Computed values

Crystal, Space group, System, Functional, Remark, Result
C2H4N2S2, P21/c, -, HSE06+BSE, -, lowest direct exciton binding energy 1.427 eV; lowest optically allowed excitonic transition energy 2.732 eV
zinc titanium fluoride ZnTiF6, R-3, zinc antisite on the titanium site (ZnTi), r2SCAN with HSE06 band edges, further charges may be stable, (−/2−) CTL above the VBM 4.10 eV; (−/2−) CTL below the CBM 2.45 eV
lithium silver bromide LiAgBr3, Cc, -, r2SCAN+rVV10, -, density of states at the Fermi level 0.37 per eV per atom
yttrium tin telluride Y2SnTe4, C2/m, -, r2SCAN+rVV10, -, electron effective mass along a 0.23 m_e; electron effective mass along b 0.40 m_e; effective electron mass along c* 0.49 m_e
zirconium gold oxide Zr3AuO, Cmcm, -, r2SCAN, -, N(EF) with SOC 0.63 per eV per atom
Cu2MnSiS3Se, Cm, under 7.5 GPa, PBEsol, -, cell volume per atom 17 Å^3/atom
Sc3Ir4Zn, Im-3m, "double counting: fixed, bands: pbesol, kelvin: 600", PBEsol+DMFT at 600 K with a fixed double counting, -, "smaller of the magnetic-ion shares of the valence and conduction band edge states in DMFT, taken as 0 when no gap exists or a wide band sets it 0.00 %"
Ga2Al2N3As, P3m1, under 5 GPa, r2SCAN, -, lattice parameter a 3.266 Å; unit cell dimension c 11.08 Å; calculated density 5.035 g/cm³; mean nearest-neighbor separation 1.977 Å